Simulation summary

| Compound | Space group | Theory | Result |
|---|---|---|---|
| Sr4Ge2Bi5 | P2/m | r²SCAN+rVV10 | ρλ along the worst axis 23.5 ×10⁻¹⁶ Ω m² |
| InNi6Sc13 | R-3m, #166 | r2SCAN meta-GGA | ρλ along the worst axis 53.8 ×10⁻¹⁶ Ω m² |
| Ti2PdSi2 | C2/m | r2SCAN meta-GGA | ρλ along the worst axis 27.7 ×10⁻¹⁶ Ω m² |
| Pd9Ga2Te | P4/mmm | r2SCAN meta-GGA | ρλ along the worst axis 23.2 ×10⁻¹⁶ Ω m² |
| Ga2NbNi9 | P4/mmm, #123 | r2SCAN meta-GGA | ρλ along the worst axis 33.3 ×10⁻¹⁶ Ω m²; transport spin polarisation 5 % |
| NiRhZn6 | Fmmm, #69 | r2SCAN meta-GGA | ρλ along the worst axis 13.8 ×10⁻¹⁶ Ω m² |
| Pd2Zn3 | R-3m, #166 | r2SCAN meta-GGA | ρλ along the worst axis 21.5 ×10⁻¹⁶ Ω m² |
| Ti | Cmcm, #63 | r2SCAN meta-GGA | ρλ along the worst axis 15.9 ×10⁻¹⁶ Ω m²; transport spin polarisation 21 % |